Simulation summary

CdZnS₂ [P-4m2, No. 115] / PET-MAD-S 1.6 (machine-learned potential) / cell volume V 89.17 Å³ / number of formula units Z 1
ScRu2Al [Fm-3m] / r²SCAN / volume of the conventional unit cell 235.8 Å³ / number of atoms in the cell 16
Sr₃Pt₄Ge₂ [C2/m, No. 12] / PET-MAD-S 1.6 (machine-learned potential) / unit cell volume 420.8 Å³ / number of formula units Z 2 / volume per atom 23.38 Å³
Zr₂Ti₅NbCo₂ [P4/mbm, No. 127] / r²SCAN / cell volume V 340.4 Å³ / number of formula units Z 2